crystal, space group, system, theory, remark, result
C₁₄H₃₈N₈NiO₁₂, "P-1, #2", -, r2SCAN+rVV10, -, E_above_hull 184 meV per atom; E_coh per atom 4.22 eV atom⁻¹; mass density 1.63 g/cm3
PdBa₃As₂, "Pnma, #62", -, r2SCAN+SOC, -, VB spin splitting 0.00 meV; VB spin-splitting coefficient α 0.00 eV Å; spin-orbit-induced spin splitting in the conduction band 0.00 meV; conduction band spin splitting parameter α_c 0.00 eV Å
ordered ZnTe₀.₅Se₀.₅, "R3m, #160", "tellurium-on-selenium antisite, optimal growth conditions for forming the defect", r2SCAN+rVV10 with HSE06 band edges, "Its formation energy is below zero at every Fermi level, so either the crystal takes up this defect in bulk, or a competing phase that would limit it isn't listed", formation energy in the 0 charge state with the Fermi level at the valence band maximum -0.18 eV
RuNaK₂F₆, "P2₁/c, #14", -, DFT-r2SCAN, -, DOS effective mass m_d* of the conduction band 39 m₀; conduction-band effective DOS at 300 K 6.1e+21 cm⁻³; energy offset of the next same-spin conduction band 0.00 eV; effective mass of a hole (m*_h) 20 m₀; DOS effective mass m*_DOS (holes) 14 m₀; N_V (300 K) 1.3e+21 cm⁻³
Li2AgF3, Immm, -, DFT-PBEsol, -, directionally averaged hole effective mass (harmonic mean) 1.447 m₀
PdCo₄S₅, "I-4, #82", "double counting: fixed, bands: pbesol, kelvin: 600", PBEsol+DMFT at 600 K with a fixed double counting, -, "proportion of states on the magnetic ions at the poorer edge of the DMFT band gap, defined as 0 if the gap is absent or set by a broad band 0.00 %"
potassium bismuth sulfide, "R-3m, #166", -, r2SCAN+rVV10, -, electric field gradient (EFG) V_zz at potassium nuclei -1.51 ×10²¹ V/m²; EFG asymmetry parameter η at the K site 0.00; absolute value of the nuclear quadrupole coupling constant of potassium 2.20 MHz; highest pure quadrupole resonance frequency of potassium 1.10 MHz; electric field gradient (EFG) V_zz at bismuth nuclei 2.84 ×10²¹ V/m²; EFG asymmetry parameter η at the Bi site 0.00
Zn₉Ni₂Ca, "P6/mmm, #191", -, DFT-r2SCAN, -, ΔH_f -0.14 eV atom⁻¹
LiBiO2(OH)2, P1, -, r2SCAN+D4, -, mass density 5.64 g/cm3; decomposition energy (negative if stable) 27 meV per atom
MgAg₂Rb₃Br₉, "P-3m1, #164", -, r2SCAN+rVV10, -, mean Bader charge on rubidium atoms 0.88 e; mean Bader charge on silver atoms 0.67 e; mean Bader charge on magnesium atoms 1.71 e; mean Bader charge on bromine atoms -0.63 e
BiMgNaI₆, "P312, #149", -, MN15-L, -, conduction-band effective mass 0.73 m₀
CuCaLi₃S₃, "R3m, #160", -, AFQMC on cohesion (against r2SCAN), -, change in cohesive energy on going from DFT to auxiliary-field QMC -0.05 eV atom⁻¹
InY₂S, "R3m, #160", -, r2SCAN+rVV10, -, optical reflectivity R at 450 nm 48 %; optical reflectivity R at 550 nm 50 %; optical reflectivity R at 633 nm 51 %; optical reflectivity R at 650 nm 51 %
Sn₃RuY₃Ge₂, "P-62m, #189", uniaxial [1-100] strain of +0.75%, PBEsol+DMFT, -, maximum long-time d-shell magnetic moment in the paramagnetic phase 0.076 μB; maximum equal-time d-shell moment 1.434 μB; quasiparticle mass enhancement factor m*/m_b 1.026
Al₃V₄Ti₂, "C2/m, #12", -, DFT-r2SCAN, -, bulk modulus B 120 GPa
Co₁₃Mn₃, "Cmm2, #35", -, MACE-MPA-0 (machine-learned potential), -, shear modulus (VRH average) 80.29 GPa; Young's modulus (Voigt–Reuss–Hill average) 192.7 GPa; Voigt-Reuss-Hill Poisson ratio ν_VRH 0.200; v_L (polycrystal) 4.924 km s⁻¹; polycrystalline transverse sound velocity 3.016 km s⁻¹; Debye characteristic temperature from elastic data 446.4 K
amorphous CoZrCr (atomic ratio Co:Zr:Cr = 73:20:7), -, -, DFT-r2SCAN, a learned potential made the glass; this method failed its lab check, κ_ph at 300 K 0.80 W/mK
NaCr₂CmO₈, "I-4m2, #119", -, DFT-r2SCAN, -, conduction-band effective mass 1.30 m₀
TaSb₃S₈, "R-3m, #166", T = 300 K, r2SCAN+rVV10, "metallic, and in good metals electrons carry most of the heat; the lattice part leaves out scattering by electrons, so may be too high", lattice thermal conductivity along the a axis 4.8 W/mK; lattice thermal conductivity along the b axis 4.8 W/mK; c-axis phonon thermal conductivity k_ph 1.0 W/mK
SnZn₃Nb₁₂, "Pmmm, #47", -, DFT-r2SCAN, -, ρλ product along the least favorable axis 15.9 ×10⁻¹⁶ Ω m²
BiPb₂TlAsF₅, "P3m1, #156", -, HSE06 with spin-orbit coupling, -, uniaxial spin fraction at the CB edge (HSE06) 50 %; conduction-band-edge spin splitting calculated with HSE06 144 meV; HSE06+SOC band gap 0.91 eV; fraction of the valence-band-edge spin texture along a single axis (HSE06) 50 %; HSE06 spin splitting at the valence band maximum 52 meV; linear-in-k spin-splitting parameter of the valence band edge from HSE06 0.78 eV Å
HgBiSb, C2/m, -, r2SCAN+rVV10, -, N(E_F) 0.22 per eV per atom
Ru₃LaSi₂, "P6/mmm, #191", -, DFT-r2SCAN, -, ω_p 2.43 eV; Fermi-surface rms average of v_F 3.81 ×10⁵ m/s; ρ_0λ product 34.2 ×10⁻¹⁶ Ω m²; smallest intraband plasma frequency 1.90 eV; plasma frequency along the direction where it is highest 3.25 eV; resistivity × MFP along the best axis 20.4 ×10⁻¹⁶ Ω m²
Rb₂GeBr₅Cl, "I4mm, #107", -, r2SCAN+rVV10, -, m_e* in the ab plane 0.36 m₀; c-axis electron effective mass 0.39 m₀
C₁₆H₁₆BrNO₅, "P2₁, #4", -, r2SCAN+rVV10, -, DOS effective mass m_d* of the conduction band 8.5 m₀; conduction-band effective DOS at 300 K 6.2e+20 cm⁻³; energy difference between the first and second conduction bands 0.00 eV; effective mass of a hole (m*_h) 4.1 m₀; DOS effective mass m*_DOS (holes) 12 m₀; N_V (300 K) 1e+21 cm⁻³
Zn₃Ba₄Ge₅, "P-6m2, #187", -, DFT-r2SCAN, -, 5p-projected electron count per Ba site in the occupied bands 6.0; occupied Ba 5p band centre relative to E_F -13.66 eV; 3d-projected electron count per Zn site in the occupied bands 10; occupied Zn 3d band centre relative to E_F -7.27 eV; 4s-projected electron count per Ge site in the occupied bands 1.6; occupied Ge 4s band centre relative to E_F -8.05 eV
ZnRu₆V₅, "Cmmm, #65", -, DFT-r2SCAN, -, Curie point 144 K; mean-field ordering temperature 205 K; paramagnetic Curie–Weiss temperature 195 K
C₆H₁₄P₄O₄Te₂, "P-1, #2", -, rVV10, -, V/N 13.6 Å³ per atom
α-strontium pyrovanadate, "P-1, #2", p-type carriers, HSE06+SOC, "The holes are so heavy that they may hop rather than move in bands, which the calculation assumes", thermoelectric power at 300 K and a carrier density of 1e+18 cm⁻³ 752 μV K⁻¹; thermoelectric power at 300 K and a carrier density of 1e+19 cm⁻³ 554 μV K⁻¹; thermoelectric power at 300 K and a carrier density of 1e+20 cm⁻³ 356 μV K⁻¹; thermoelectric power at 300 K and a carrier density of 1e+21 cm⁻³ 170 μV K⁻¹
ReTa₃In₄CuBi₇O₂₈, "P1, #1", -, DFT-HSE06, -, calculated bandgap energy 1.62 eV
InAl₃Cu₂Ag, "Amm2, #38", -, DFT-r2SCAN, -, unit-cell parameter a 4.025 Å; unit cell dimension b 4.038 Å; c-axis lattice parameter 27.37 Å; mass density 6.432 g/cm3; average nearest-neighbor distance 2.668 Å
C24H16Cu4N30, P-1, -, r2SCAN+rVV10, -, monolayer thickness t (top to bottom atomic plane) 9.77 Å; basal spacing of the crystal 8.69 Å; closest interlayer contact distance 2.39 Å